## W<sub>2</sub>Zn (space group Cmme), (001) surface plane
DFT (r2SCAN) results
remark: on (001), next to Zn
r2SCAN activation energy for H<sub>2</sub> dissociation from the gas phase: 1.32 eV
H<sub>2</sub> dissociation TS energy (r2SCAN): 1.32 eV
r2SCAN final-state (FS) energy of H<sub>2</sub> split into neighbouring adsorbates: 0.20 eV

## MgZn2O3 (space group Cmc21), (100) surface
DFT (r2SCAN) results
remark: on (100), next to O and Zn
r2SCAN activation energy for H<sub>2</sub> dissociation from the gas phase: 0.23 eV
activation barrier E<sub>a</sub> for H<sub>2</sub>(ads) dissociation calculated with the r2SCAN functional: 0.36 eV
H<sub>2</sub> dissociation TS energy (r2SCAN): 0.23 eV
r2SCAN final-state (FS) energy of H<sub>2</sub> split into neighbouring adsorbates: -0.31 eV